{"compound": "BN", "space_group": "F-43m, cubic", "system": "Si_{B}–Si_{B} center", "method": "HSE06", "trap level Et − Ev (+2/+1) [eV]": 4.04, "trap depth Ec − Et (+2/+1) [eV]": 1.76, "trap level Et − Ev (+1/0) [eV]": 4.36, "trap depth Ec − Et (+1/0) [eV]": 1.44}